First-principles data

MACE-MPA-0 (machine-learned potential) run on As₂Pb₂O₇ (Fd3̄m) finished: unit cell volume (Z = 8) = 1150 Å³